Computed values

At the r²SCAN with spin–orbit coupling level, trigonal Mn2K3GeCl9 (P-3m1) shows a magnetic anisotropy energy density of -0.0078 MJ/m³ and a magnetic anisotropy ΔE of -0.0094 meV per magnetic atom. At the r²SCAN level, Zr8VSn2 (Immm) shows a plasma frequency of 2.29 eV, a Fermi velocity v_F (rms) of 2.34 ×10⁵ m/s, a ρ_0λ product of 24.0 ×10⁻¹⁶ Ω m², a lowest Drude plasma frequency of 2.13 eV, a maximum Drude plasma frequency of 2.58 eV and a figure of merit ρλ along the optimal transport axis of 19.2 ×10⁻¹⁶ Ω m². According to r²SCAN, tetragonal GaPdRhZr (I-4m2) has an avg. Bader charge (Zr) of 1.67 e, an avg. Bader charge (Rh) of -0.95 e, an avg. Bader charge (Pd) of -0.80 e and an avg. Bader charge (Ga) of 0.08 e. According to r²SCAN+rVV10, BaNiO3(11-20)/CsHgF3(110) has a separation work of 1.32 J m⁻², a shortest interatomic distance across the interface of 2.16 Å and an interfacial dipole of -0.22 eV. At the r²SCAN level, triclinic Ba3Nb2O18P4 (P-1) (at a temperature of 300 K) shows a third-order anharmonic force in classically sampled thermal configurations as a percent of the harmonic force of 14, a percent 4-phonon contribution to τ⁻¹ of heat-carrying phonons of 22 and a percentage contribution of tunneling to thermal conductivity of 41. According to PET-MAD-S 1.6 (machine-learned potential), rhombohedral Bi2PS (R-3m) (remark: doubtful: it relaxed to a cell whose proportions differ from the given one's by over 8%) has a ΔH_f of -0.03 eV/atom. At the GGA-PBEsol level, monoclinic HgPbCaO2Cl2 (Cm) shows a volume per atom of 20.3 Å^3/atom. According to r²SCAN, tetragonal V2HfC (I4/mmm) has a net magnetization of 0.00 Bohr magnetons per atom. According to HSE, orthorhombic TmSeO3Cl(010) (Pnma) (outermost layer O, subsurface TmSeOCl, from the bulk band edges) (remark: 4f levels left out) has a CBM depth below vacuum of 2.45 eV. According to r²SCAN, MnC4N6 (Pnnm) has a m*_DOS (electrons) of 4.6 m0, an effective density of states in the conduction band at 300 K of 2.5e+20 cm⁻³, a separation between the lowest conduction band and the next one of the same spin of 0.07 eV, a hole density-of-states effective mass of 25 m0, a N_V (300 K) of 3.2e+21 cm⁻³ and an energy separation to the next valence band of the same spin of 0.42 eV. According to MACE-MPA-0 (machine-learned potential), tetragonal OsSc2Mg3 (P4/mmm) has an elastic constant C44 of 39.15 GPa, a Poisson's ratio (Voigt–Reuss–Hill average) of 0.243, a longitudinal wave velocity of the polycrystalline aggregate of 4.505 km/s, a speed of sound (shear waves, polycrystal) of 2.625 km/s and a Debye temperature derived from elastic moduli of 311.9 K. According to r²SCAN, L21 VFe2Ge has an absorptive part of the interband relative permittivity at 0.5 eV of 29, an absorptive part of the interband relative permittivity at 0.75 eV of 28, an absorptive part of the interband relative permittivity at 1 eV of 29, an absorptive part of the interband relative permittivity at 1.25 eV of 29, an absorptive part of the interband relative permittivity at 1.5 eV of 28 and an absorptive part of the interband relative permittivity at 2 eV of 26.